DFT results

According to r²SCAN, TaNbCrMn in P4mm has a D(EF) with spin-orbit interaction of 0.48 per eV per atom and a cohesive energy Ec including the spin-orbit interaction of 5.12 eV/atom.
According to r²SCAN, hexagonal Hf3Cu4Ga2 in No. 189 has a D(EF) with spin-orbit interaction of 0.41 per eV per atom.
According to r²SCAN, cubic ScCoBi in No. 216 has a D(EF) with spin-orbit interaction of 0.88 per eV per atom.